DFT results

r2SCAN+rVV10 gives Ag5Cd3MnAlGe2Te6Se6 [P1] (remark: the magnetic order is undecided) a net magnetic moment of 5.00 μB per formula unit.